Crystal & Space group & Theory & Result \\
\hline
RhPSe & No. 198 & PBEsol & lowest Γ-point phonon frequency excluding acoustic modes (imaginary reported as negative) 141.3 cm-1; directionally averaged linear coefficient of thermal expansion (CTE) at room temperature 6.219 10⁻⁶/K; mode-averaged Grüneisen parameter at room temperature 1.407; C_p at room temperature 65.91 J/(mol K); entropy at 298.15 K 70.20 J/(mol K) \\
ScCo2B4 & No. 71 & r²SCAN & hull distance 108 meV/atom; cohesive energy 5.92 eV atom⁻¹; D(E_F) 0.35 per eV per atom; bare Sommerfeld coefficient 5.67 mJ/(mol K²); mass density 5.65 g cm⁻³ \\
Pd8Ga2Si & No. 12 & r²SCAN & hull distance 36 meV/atom; cohesive energy 4.47 eV atom⁻¹; D(E_F) 0.32 per eV per atom; bare Sommerfeld coefficient 8.4 mJ/(mol K²); mass density 10.32 g cm⁻³ \\
chalcopyrite CuGaS2 & - & r²SCAN & vib. entropy (50 K) 12.0 J/(mol K); vib. entropy (100 K) 37.2 J/(mol K); vib. entropy (200 K) 83.2 J/(mol K); vib. entropy (298 K) 116.8 J/(mol K); vib. entropy (600 K) 182.8 J/(mol K); vib. entropy (1000 K) 232.8 J/(mol K) \\